Calculated properties

ordered InAs0.5P0.5 (P4/mmm); DFT-LDA (remark: doubtful: it includes the strain energy of another functional's geometry); energy relative to the ordered P4/nmm structure 5.228 meV atom⁻¹